Simulation summary

hcp Zn
functional: optB88-vdW
elastic constant C66: 62.3 GPa
experiment: C66 67 GPa (single crystal, 298 K)